DFT results

DFT-r2SCAN gives Ca8In [I4/mmm, No. 139] a d_NN(Ca–Ca) of 3.51 angstrom and a d_NN(Ca–In) of 3.64 angstrom.
DFT-r2SCAN gives Y3Rh7Pt2 [R-3m] an average volume of yttrium atoms by Bader partitioning of 14.6 Å3, an average volume of rhodium atoms by Bader partitioning of 18.1 Å3 and an average volume of platinum atoms by Bader partitioning of 18.9 Å3.